Computed values

Q: What does optB88-vdW give for KCdPO4 (space group I-4)?
A: The m_e* is 0.54 mₑ.

Q: What does r²SCAN give for RaHfTeO6 (space group P-31c)?
A: The m_e* is 0.60 mₑ.

Q: What does r²SCAN give for YSb5O12 (space group R-3m)?
A: The m_e* is 1.50 mₑ.

Q: What does r2SCAN+rVV10 give for He (space group Fm-3m) (at 4 GPa)?
A: The m_e* is 0.83 mₑ.

Q: What does r2SCAN+rVV10 give for Fr6SnCl8 (space group R-3)?
A: The m_e* is 1.50 mₑ.

Q: What does r2SCAN+U give for Ca3Cr2Si4O14 (space group C2/c)?
A: The m_e* is 14.00 mₑ.

Q: What does HISS give for LaBr2I (space group Cmcm) (remark: doubtful: it relaxed to a cell whose proportions differ from the given one's by over 8%)?
A: The m_e* is 1.06 mₑ.

Task: estimate the HLE17 result for Ti3Pt3Ge2Si (space group Imm2) (+1.6% biaxial strain in the (001) plane).
Answer: m_e* 0.50 mₑ

Task: estimate the r2SCAN+rVV10 result for KLiThSe3 (space group Cmcm).
Answer: m_e* 0.86 mₑ

Q: What does HISS give for C10H8N2S2 (space group P2_1/c)?
A: The m_e* is 1.63 mₑ.

Q: What does PBEsol give for MgNb2O6 (space group C2/m) (remark: doubtful)?
A: The m_e* is 1.60 mₑ.

Task: estimate the r2SCAN+rVV10 result for K3AsS4 (space group Pnma).
Answer: m_e* 1.20 mₑ

Task: estimate the r²SCAN result for SrBiS2Cl (space group C2/m).
Answer: m_e* 0.40 mₑ

Task: estimate the r2SCAN+rVV10 result for CsZnO (space group Immm).
Answer: m_e* 1.40 mₑ

Task: estimate the HSE06 result for Cs2KYBr6 (space group Fm-3m) (+3.6% biaxial strain in the (001) plane).
Answer: m_e* 0.39 mₑ

Task: estimate the r2SCAN+rVV10 result for Na2CaNpBr8 (space group P2/m).
Answer: m_e* 15.00 mₑ

Q: What does r²SCAN give for LiPr2(CN2)2F3 (space group C2/c)?
A: The m_e* is 1.30 mₑ.

Task: estimate the HSE06 result for Bi4FeS7 (space group C2/m).
Answer: m_e* 0.24 mₑ

Task: estimate the r2SCAN+U result for monoclinic FeAsO4.
Answer: m_e* 38.00 mₑ

Q: What does r²SCAN give for Fr2AgCuF6 (space group I4/mmm)?
A: The m_e* is 1.70 mₑ.

Task: estimate the r²SCAN result for YCuSe2 (space group P2/m).
Answer: m_e* 0.41 mₑ

Task: estimate the r2SCAN+rVV10 result for C16H12AgClN2O4S (space group P-1).
Answer: m_e* 5.60 mₑ

Q: What does r2SCAN+D3(BJ)+SOC give for C28H10F8Se4 (space group P2_1/c) (on the lattice of C28H10F8S4) (remark: doubtful)?
A: The m_e* is 3.51 mₑ.

Q: What does r2SCAN-L give for K2AlGaSe4 (space group P1)?
A: The m_e* is 0.35 mₑ.

Task: estimate the r²SCAN result for KHSiO3 (space group Cmce).
Answer: m_e* 0.51 mₑ

Q: What does r2SCAN+U give for Rh2O3(II)-type Cr2O3?
A: The m_e* is 3.60 mₑ.

Q: What does r2SCAN+rVV10 give for Rb2Li2HfSe4 (space group C2/m)?
A: The m_e* is 0.52 mₑ.

Task: estimate the r²SCAN result for Cu4Ca2SiGeS8 (space group Amm2) (remark: doubtful).
Answer: m_e* 1.02 mₑ

Q: What does r2SCAN+U+rVV10 give for CsNa2TiCl6 (space group P1)?
A: The m_e* is 13.00 mₑ.

Q: What does HSE06 give for AgNCO (space group R3m)?
A: The m_e* is 0.71 mₑ.

Q: What does r2SCAN+rVV10 give for CaAt2 (space group P-3m1) (+1% biaxial strain in the (0001) plane)?
A: The m_e* is 0.21 mₑ.

Task: estimate the HSE06 result for RbK2NaBr4 (space group P2/m).
Answer: m_e* 0.38 mₑ